RuCuAl₂ [Cmmm, no. 65] / MACE-MPA-0 (machine-learned potential) / conventional cell volume: 213.3 Å³ / number of atoms in the cell: 16
AcPd₂Bi₂ [P2₁/m, no. 11] / r2SCAN+rVV10 / cell volume V (10 atoms): 253.1 Å³
CaPd₆Cu₆ [Immm, no. 71] / r²SCAN / volume of the unit cell: 370.2 Å³ / number of formula units Z: 2 / volume per atom: 14.24 Å³
BaPb₄SnS₆ [C2/m, no. 12] / r²SCAN / cell volume (24 atoms): 658.9 Å³